* Ruddlesden-Popper Ba2SnO4 (I4/mmm), temperature: 600 K: r²SCAN κ_L 3.0 W m-1 K-1, lattice thermal conductivity without isotope scattering 3.0 W m-1 K-1, κ_L at 100 nm grain size 2.3 W m-1 K-1, lattice thermal diffusivity α_L 1.2 mm²/s, volumetric heat capacity at constant volume 2.41 MJ/(m³ K), C_v-weighted anharmonic phonon linewidth as % of frequency 5.4
* tetragonal ZnIn2SnSb4 (I-42m), temperature: 600 K: r2SCAN+rVV10 κ_L 4.7 W m-1 K-1, lattice thermal conductivity without isotope scattering 4.7 W m-1 K-1, κ_L at 100 nm grain size 2.5 W m-1 K-1, lattice thermal diffusivity α_L 3.7 mm²/s, volumetric heat capacity at constant volume 1.25 MJ/(m³ K), C_v-weighted anharmonic phonon linewidth as % of frequency 2.3
* monoclinic Y2MgZrO6 (P21/c), temperature: 300 K: r²SCAN lattice thermal conductivity κ_L in the a direction 3.4 W m-1 K-1, b-axis lattice thermal conductivity 3.4 W m-1 K-1, lattice part of the thermal conductivity along c 3.1 W m-1 K-1
* orthorhombic Ca2Si, temperature: 600 K: r²SCAN lattice thermal conductivity κ_L in the a direction 1.3 W m-1 K-1, b-axis lattice thermal conductivity 1.4 W m-1 K-1, lattice part of the thermal conductivity along c 1.4 W m-1 K-1
* rhombohedral BaMg3(CO3)4 (R32), temperature: 600 K: r²SCAN κ_L 1.5 W m-1 K-1, lattice thermal conductivity without isotope scattering 1.6 W m-1 K-1, κ_L at 100 nm grain size 1.5 W m-1 K-1, lattice thermal diffusivity α_L 0.49 mm²/s, volumetric heat capacity at constant volume 3.13 MJ/(m³ K), C_v-weighted anharmonic phonon linewidth as % of frequency 5.8
* rhombohedral Na4La3CeS8 (R-3m), temperature: 300 K: r2SCAN+rVV10 κ_L 3.5 W m-1 K-1, lattice thermal conductivity without isotope scattering 3.5 W m-1 K-1, κ_L at 100 nm grain size 2.4 W m-1 K-1, lattice thermal diffusivity α_L 2.2 mm²/s, volumetric heat capacity at constant volume 1.56 MJ/(m³ K), C_v-weighted anharmonic phonon linewidth as % of frequency 2.5
* trigonal Tb2O2S (P-3m1), temperature: 300 K: r²SCAN lattice thermal conductivity κ_L in the a direction 18 W m-1 K-1, b-axis lattice thermal conductivity 18 W m-1 K-1, lattice part of the thermal conductivity along c 12 W m-1 K-1
* orthorhombic CaAgAsO4 (Cmcm), temperature: 300 K: r²SCAN lattice thermal conductivity κ_L in the a direction 2.4 W m-1 K-1, b-axis lattice thermal conductivity 2.1 W m-1 K-1, lattice part of the thermal conductivity along c 4.4 W m-1 K-1